Simulation summary

We ran OFR2 on B2 RhAl in Pm-3m and found that its density of states within about 0.4 eV of the Fermi energy is 0.343 states/eV per atom.
We ran r²SCAN on ScMgNiRh intermetallic in F-43m and found that its Sc 3d contribution to N(EF) in states per eV per Sc atom is 0.39, its Ni 3d contribution to N(EF) in states per eV per Ni atom is 0.31 and its Rh 4d contribution to N(EF) in states per eV per Rh atom is 0.20.
When a self-trapped electron polaron in CdSbS2Cl in Pnma is calculated with r²SCAN (remark: no self-trapped carrier was found), the energy gain upon self-trapping is 0.00 eV.
When VFeNi2 intermetallic in P4/mmm is calculated with r²SCAN, the unscreened intraband plasma energy is 3.31 eV, the minimum unscreened plasma energy over polarizations is 3.16 eV, the energy of the lowest plasmon mode is 10.97 eV, the solar absorptance αs (opaque) is 36 %, the visible light transmission (VLT) through a 10 nm film is 9 % and the hyperbolic bandwidth is 0.00 eV.
When the copper mercury aluminum selenide CuHg2AlSe4 in I-4 is calculated with r²SCAN+rVV10, the main component Vzz of the EFG tensor at Cu is -0.56 ×10²¹ V/m², the EFG asymmetry parameter η at the Cu site is 0.00, the magnitude of the Cu quadrupole coupling constant is 2.96 MHz, the highest nuclear quadrupole resonance frequency of copper is 1.48 MHz, the main component Vzz of the EFG tensor at Al is -0.26 ×10²¹ V/m² and the EFG asymmetry parameter η at the Al site is 0.00.
When the cesium manganese actinium bromide CsMnAcBr6 in P-31c is calculated with r²SCAN+U+rVV10, the magnitude of the Mn quadrupole coupling constant is 4.68 MHz, the highest nuclear quadrupole resonance frequency of manganese is 1.40 MHz, the main component Vzz of the EFG tensor at Ac is 8.90 ×10²¹ V/m², the EFG asymmetry parameter η at the Ac site is 0.00, the main component Vzz of the EFG tensor at Br is 9.40 ×10²¹ V/m² and the EFG asymmetry parameter η at the Br site is 0.90.
When Na2PdO3 in C2/m (at 600 K) is calculated with r²SCAN, the κL ∥ a (within one 100 nm grain) is 5.4 W m-1 K-1, the intragrain lattice thermal conductivity along b for a grain size of 100 nm is 4.9 W m-1 K-1 and the phonon thermal conductivity in the c direction inside one 100 nm grain is 2.8 W m-1 K-1.
When the magnesium hafnium tantalum nitride Mg2HfTa3N6 in C2/m is calculated with r²SCAN, the imaginary part of the interband dielectric function at 3 eV is 7.7 and the imaginary part of the interband dielectric function at 5 eV is 3.3.
We ran LDA on InAlPSb in P21/m (+1% biaxial strain in the (001) plane) and found that its density of states within about 0.2 eV of the Fermi energy is 0.339 states/eV per atom.
When TaFe2Ni9 in P4/mmm is calculated with r²SCAN, the Ta 5d contribution to N(EF) in states per eV per Ta atom is 0.26, the Fe 3d contribution to N(EF) in states per eV per Fe atom is 0.23 and the Ni 3d contribution to N(EF) in states per eV per Ni atom is 0.50.
We ran r²SCAN+rVV10 on the cesium thallium lead bromide CsTlPb2Br6 in R3 and found that its ab-plane effective electron mass is 0.81 mₑ and its electron effective mass along the c axis is 1.0 mₑ.
We ran PBEsol on the hafnium zirconium carbide Hf3ZrC4 in Pmmm (remark: without LO-TO splitting) and found that its maximum zone-center phonon frequency (no LO-TO splitting) is 661 cm-1.
We ran r²SCAN on Ti4PdZn in P4/mmm and found that its main component Vzz of the EFG tensor at Pd is -8.31 ×10²¹ V/m², its EFG asymmetry parameter η at the Pd site is 0.00, its magnitude of the Pd quadrupole coupling constant is 133 MHz, its highest nuclear quadrupole resonance frequency of palladium is 39.8 MHz, its main component Vzz of the EFG tensor at Zn is -1.59 ×10²¹ V/m² and its EFG asymmetry parameter η at the Zn site is 0.00.
When the cesium lanthanum cerium telluride Cs4La3CeTe8 in R-3m is calculated with r²SCAN+rVV10, the n(Ce 4f) per atom summed over filled states is 1.2, the VBM-referenced center of mass of the occupied Ce 4f partial DOS is -0.15 eV, the n(Te 5s) per atom summed over filled states is 1.7, the VBM-referenced center of mass of the occupied Te 5s partial DOS is -10.46 eV, the n(Te 5p) per atom summed over filled states is 4.8 and the VBM-referenced center of mass of the occupied Te 5p partial DOS is -1.92 eV.
When BaZn5 in Cmcm is calculated with r²SCAN, the Drude plasma frequency in the a direction is 3.4 eV, the Drude plasma frequency along b is 3.8 eV and the Drude plasma energy ħω_p in the c direction is 4.5 eV.
We ran r²SCAN with HSE06 band edges on a sulfur self-interstitial (S_i) in chalcopyrite CuAlS2 (remark: further charges may be stable) and found that its zero-phonon line for hole capture in charge state -1 is 1.96 eV, its relaxation energy for hole capture in charge state -1 is 0.64 eV, its PL band maximum ħω_max for radiative capture of a VBM hole in charge state -1 is 1.32 eV and its PL band width W(300 K) for hole capture by the -1 state is 0.44 eV.